cubic VRe₂ [Fd-3m, No. 227], with the lattice vectors of VMn₂ by PBEsol+DMFT → electronic heat capacity coefficient 12.240 mJ/(mol K²)
tetragonal TaTi [P4/nmm, No. 129], ε_biax = -3% in the (100) plane by PBEsol+DMFT → electronic heat capacity coefficient 10.972 mJ/(mol K²)
B2 CoGa [Pm-3m] by PBEsol+DMFT → electronic heat capacity coefficient 3.730 mJ/(mol K²)
TiMn2Al [P4/mmm] by PBEsol+DMFT → electronic heat capacity coefficient 50.24 mJ/(mol K²)
Fe3Mn2Ni [C2/m], at 9 GPa by PBEsol+DMFT → electronic heat capacity coefficient 24.138 mJ/(mol K²)
hexagonal MoTaAlC [P6₃mc, No. 186] by PBEsol+DMFT → electronic heat capacity coefficient 4.152 mJ/(mol K²)
orthorhombic CrTiTaC₃ [Imm2, No. 44] by PBEsol+DMFT → electronic heat capacity coefficient 25.296 mJ/(mol K²)
tetragonal V₂Pt₃Zn [P4/mmm, No. 123], -1.5% [001] uniaxial strain by PBEsol+DMFT → electronic heat capacity coefficient 12.036 mJ/(mol K²)